crystal; space group; system; functional; remark; result
monoclinic Sc₂GeTe₄; C2/m; point defect Mn_Ge; r2SCAN+rVV10 with HSE06 band edges; Its formation energy is below zero at every Fermi level, so either the crystal takes up this defect in bulk, or a competing phase that would limit it isn't listed; unpaired-spin count for q = 0 5
Mg3Se2S; Cc; Li on Mg's site, site 4a at 0.02 0.42 0.01; r2SCAN+rVV10 with HSE06 band edges; further charges may be stable; "unpaired-spin count for q = 0 1; unpaired-spin count for q = -1 0.00"
dolomite-type BaTiB₂O₆; -; point defect Si_B; r2SCAN with HSE06 band edges; "further charges may be stable; The perfect crystal gains by a distortion that a defect or a carrier set off in another calculation, so it is probably unstable at 0 K, and these numbers are for the undistorted form"; "unpaired-spin count for q = +1 0.00; unpaired-spin count for q = 0 1"
Bi10O12(SeO4)3; C2; Bi vacancy, site 4c at 0.24 0.5 0.82; r2SCAN with HSE06 band edges; -; "unpaired-spin count for q = +1 2; unpaired-spin count for q = -3 0.00"
C2H6O2; P212121; O vacancy, site 4a at 0.01 0.65 0.89; r2SCAN+rVV10 with HSE06 band edges; Its formation energy is below zero at every Fermi level, so either the crystal takes up this defect in bulk, or a competing phase that would limit it isn't listed; "unpaired-spin count for q = +2 0.00; unpaired-spin count for q = 0 0.00; unpaired-spin count for q = -1 1"
monoclinic Al₂Ag₂TeSe₃; C2; point defect N_Se, site 2b at 0 0.74 0.5; r2SCAN+rVV10 with HSE06 band edges; -; "unpaired-spin count for q = 0 1; unpaired-spin count for q = -1 0.00"
calcite-type ScBO₃; R3̄c; point defect F_O; r2SCAN with HSE06 band edges; -; "unpaired-spin count for q = +1 0.00; unpaired-spin count for q = 0 1; unpaired-spin count for q = -1 0.00"
BaGaAlTe4; P4/nbm; F on Te's site; r2SCAN+rVV10 with HSE06 band edges; -; "unpaired-spin count for q = +1 0.00; unpaired-spin count for q = 0 1; unpaired-spin count for q = -1 0.00"